* CrSO4F [C2/c], temperature: 300 K: r2SCAN+U lattice thermal conductivity within one 100 nm grain (a) 5.8 W/(m K), lattice thermal conductivity within one 100 nm grain (b) 2.1 W/(m K), lattice thermal conductivity within one 100 nm grain (c) 5.2 W/(m K)
* MnCaGe [P4/nmm], temperature: 600 K: r²SCAN lattice thermal conductivity within one 100 nm grain (a) 3.0 W/(m K), lattice thermal conductivity within one 100 nm grain (b) 3.0 W/(m K), lattice thermal conductivity within one 100 nm grain (c) 1.7 W/(m K)
* MnPrGeO5 [P-1], temperature: 600 K: r2SCAN+U lattice thermal conductivity within one 100 nm grain (a) 2.0 W/(m K), lattice thermal conductivity within one 100 nm grain (b) 2.3 W/(m K), lattice thermal conductivity within one 100 nm grain (c) 2.5 W/(m K)
* LiGe2N3 [Cmc2_1], temperature: 300 K: r²SCAN lattice thermal conductivity within one 100 nm grain (a) 16 W/(m K), lattice thermal conductivity within one 100 nm grain (b) 19 W/(m K), lattice thermal conductivity within one 100 nm grain (c) 24 W/(m K)